[PBEsol] W₂B [I4/mcm]: volume of the conventional unit cell (12 atoms) = 145.6 Å³, volume per atom = 12.13 Å³
[PET-OMat-S (machine-learned potential)] Sc₆C₂N [C2/m]: volume of the conventional unit cell (Z = 2) = 309.2 Å³, volume per atom = 17.18 Å³
[SevenNet-l3i5 (machine-learned potential)] ordered Sn₀.₇₅Ge₀.₂₅O₂ [Pmm2]: volume of the conventional unit cell (24 atoms) = 286.1 Å³
[r2SCAN] SrFeNb₂N₄ [Cmcm]: cell volume V = 379.8 Å³, number of atoms in the cell = 32
[r2SCAN+rVV10] Sn₃Pb₃C₄Ge₂ [P3m1]: volume of the conventional unit cell (12 atoms) = 253.8 Å³
[r2SCAN] MgTi2Te4 [C2/m]: unit-cell volume (Z = 2) = 371.4 Å³, volume per atom = 26.53 Å³
[PBEsol] SiSn [R3̄m]: volume of the unit cell (hexagonal axes) = 320.0 Å³, number of formula units Z = 6
[PBE] Pb8C6SnGe [F-43m]: unit cell volume (64 atoms) = 1495 Å³
[r2SCAN] TlTaS₃ [Cmc2₁]: unit cell volume = 554.2 Å³, number of formula units Z = 4
[r2SCAN] MgAl₂SnN₄ [I4̄2m]: unit cell volume = 192.2 Å³, number of formula units Z = 2
[LDA] NiAg₂ [I4/mmm]: unit cell volume = 84.90 Å³, number of atoms in the cell = 6
[r2SCAN+rVV10] HfTiSe3 [P-31c]: unit cell volume = 430.2 Å³, number of atoms in the cell = 20